Within DFT-r2SCAN, MgPd4Al3 (Im-3m, #229) is found to have a volume per atom of 14.5 Å³/atom. Within r2SCAN+rVV10, VNi8Ga (P4/m, #83) is found to have a signed distance to the hull of all other phases (positive above) of 73 meV atom⁻¹ and a DOS(E_F) of 0.96 per eV per atom. Li2MgPb (Fm-3m, #225) was studied in DFT-PBEsol, where its C44 equals 40.71 GPa and its VRH Poisson's ratio equals 0.243. Within DFT-r2SCAN, CuScSnSe3 (Cmcm, #63) is found to have a theoretical density of 5.85 g/cc, a signed distance to the hull of all other phases (positive above) of 49 meV atom⁻¹ and a cohesive energy of the solid of 4.10 eV/atom.